Computed values

crystal  space group  method  remark  result
Ga<sub>4</sub>MoVZr  I-4m2  DFT (PBEsol)  -  unit cell volume (14 atoms) 216.0 Å³; volume per atom 15.43 Å³
BaLi<sub>2</sub>Te<sub>2</sub>  P-3m1  PET-OMat-S+D3(BJ) (machine-learned potential)  -  unit cell volume 149.9 Å³; number of atoms in the cell 5; volume per atom 29.98 Å³
3R-ZrCl2  R3m  DFT (PBE)  -  unit cell volume (hexagonal axes) 227.8 Å³; number of atoms in the cell 9
As<sub>2</sub>BGa  P3m1  DFT (PBEsol)  -  unit cell volume (4 atoms) 71.68 Å³
CaYNi  C2/m  r2SCAN meta-GGA  -  unit cell volume 324.4 Å³; number of atoms in the cell 12
NiSn<sub>4</sub>  Fmmm  PET-OMat-S (machine-learned potential)  -  unit cell volume (Z = 4) 492.1 Å³
cubic CoSe2  Pa-3  DFT (PBEsol)  -  unit cell volume (12 atoms) 187.8 Å³; volume per atom 15.65 Å³
AlBN2  R3m  DFT-LDA  -  unit cell volume (hexagonal axes) 95.43 Å³; number of formula units Z 3
KS<sub>8</sub>Sb<sub>5</sub>  Pc  B3LYP  it relaxed far from the starting structure  unit cell volume 1853 Å³; number of formula units Z 4
cubic antiperovskite AsMg<sub>3</sub>N  -  DFT (PBEsol)  -  unit cell volume (5 atoms) 74.33 Å³; volume per atom 14.87 Å³
HgReTi<sub>2</sub>  P4/mmm  r2SCAN meta-GGA  -  unit cell volume 66.84 Å³; number of formula units Z 1; volume per atom 16.71 Å³
B1 silver(I) bromide  -  vdW-DF3-opt2  -  unit cell volume 189.4 Å³; number of formula units Z 4